DFT results

Compound; Space group; Case; Theory; Remark; Formation energy E_f [eV]
BaMgO6SrTa; F-43m; neutral O vacancy (VO), 40-atom simulation cell, with respect to the elemental phases; TM; doubtful: it includes the strain energy of another functional's geometry; 0.36
GaPdY; Pnma; neutral Y vacancy (VY), Y-rich; r²SCAN; -; 3.28
Pd5Te; C2/m; neutral Pd vacancy, site 4i at 0.33 0 0.85, Pd-rich; r²SCAN; -; 0.71
Hf2S7SeSn2; P3m1; neutral Hf vacancy (VHf) (site 1 of 2), 36-atom simulation cell, with respect to the elemental phases; HSE06+D3(BJ); doubtful: it includes the strain energy of another functional's geometry; 7.80
Ca2Pt3RhSn4; P-4m2; neutral Ca vacancy (VCa), 30-atom simulation cell, with respect to the elemental phases; rev-vdW-DF2; doubtful: it includes the strain energy of another functional's geometry; 3.01
N3Nb2Zr; R32; neutral Zr-on-Nb antisite (ZrNb) (site 2 of 2), 48-atom simulation cell, with respect to the elemental phases; SCAN+rVV10; doubtful: it includes the strain energy of another functional's geometry; -1.16
Co3Fe; P4/mmm; neutral Co vacancy (VCo), 2g (0, 0, 0.38), cobalt-rich growth; r²SCAN; -; 1.62
Al2In3P5; Cm; neutral Al-on-In antisite (AlIn) (site 2 of 3), 30-atom simulation cell, with respect to the elemental phases; GGA-PBEsol; -; -0.68
W3Mo; Fm-3m; neutral Mo-on-W antisite (next to 4 Mo and 4 W), 32-atom cell, Mo-rich; r2SCAN+SOC; doubtful: it includes the strain energy of another functional's geometry; 0.04
CaMg2Zn9; C2/m; neutral Mg vacancy (VMg), 36-atom simulation cell, with respect to the elemental phases; BEEF-vdW; doubtful: it includes the strain energy of another functional's geometry; 1.06
BaGaLaO4; P2_12_12_1; neutral O vacancy (VO), Wyckoff 4a, (x, y, z) = (0.15, 0.75, 0.46), O-rich chemical potentials; r²SCAN; -; 4.74
Nb5Ru; P4/mmm; neutral Nb vacancy (VNb) (site 3 of 3), Nb-rich environment, 24 atoms per supercell; GGA-PBEsol; -; 3.24
Au9Mg2Zn; P4/mmm; neutral Mg vacancy (VMg), 24-atom simulation cell, with respect to the elemental phases; HSE; doubtful: it includes the strain energy of another functional's geometry; 1.88
AgAl7; P4/mmm; neutral Al vacancy (VAl) (site 1 of 4), Al-rich environment, 32 atoms per supercell; HSE; doubtful: it includes the strain energy of another functional's geometry; 0.69
bismuth orthovanadate; Pnna; neutral interstitial O (O_{i}), 48-atom simulation cell, with respect to the elemental phases; r2SCAN+D3(BJ)-ATM; -; 1.38
Ag10CaPd2; Fmmm; neutral Ag vacancy (VAg), 8d site (0.25, 0, 0.25), Ag-rich conditions; r²SCAN; -; 0.77